Calculated properties

formula & space group & functional & product of resistivity and electron mean free path along the least favourable axis [×10⁻¹⁶ Ω m²] \\
\hline
Ba2Pd6GaSi & #12 & r²SCAN & 32.1 \\
Sc4PbC2Bi & P-6m2 & r²SCAN & 176 \\
NbPd6Te & #123 & r²SCAN & 16.7 \\
LaRhAl2 & #63 & r²SCAN & 18.4 \\